r2SCAN run on Ba₁₂Mg₃Ir₂ (Immm) finished: unit-cell volume = 1545 Å³, number of formula units Z = 2, volume per atom = 45.45 Å³
r2SCAN run on ZrAgF₆ (Fm3̄m) finished: unit-cell volume (32 atoms) = 596.2 Å³, volume per atom = 18.63 Å³
rVV10 run on Ne (neon) (P6₃/mmc) (remark: doubtful: two programs disagree under rVV10) finished: unit-cell volume = 33.46 Å³, number of atoms in the cell = 2
r2SCAN run on Cd₃Ni₄O₈ (R3̄m) finished: unit-cell volume (hexagonal axes, Z = 3) = 502.2 Å³
PET-OMat-S+D3(BJ) (machine-learned potential) run on BiSbSe2 (P3m1) finished: unit-cell volume = 338.5 Å³, number of formula units Z = 3, volume per atom = 28.20 Å³
r²SCAN+rVV10 run on NaTlPb₂Cl₈ (P2/m) finished: unit-cell volume = 346.4 Å³, number of formula units Z = 1, volume per atom = 28.87 Å³
MACE-MPA-0+D3(BJ) (machine-learned potential) run on BiSbSeTe₂ (R3̄m) finished: unit-cell volume (hexagonal axes) = 930.3 Å³, number of formula units Z = 6
r²SCAN+rVV10 run on Ga₂AsN (Cm) finished: unit-cell volume = 385.5 Å³, number of atoms in the cell = 24